Compound  Space group  Theory  Result
NaLi2AsO4  Pmn21  HSE06  electronic permittivity 2.52; refractive index 1.59; birefringence 0.012; reflectance below the gap 0.052; electronic polarisability 7.30 Å³ per formula unit
full-Heusler Ru₂VSi  -  HSE06  calculated band gap 0.00 eV
orthorhombic TaIrSe₄  #31  r²SCAN+rVV10  hole mass (along a) 1.2 m_e; hole mass (along c) 2.6 m_e; hole mass (along b) 7.0 m_e
NbIr (101)/AlGaN₂ (100) [wurtzite (11-20)] junction  -  r²SCAN+rVV10  shortest distance across 1.99 Å; interface dipole -0.13 eV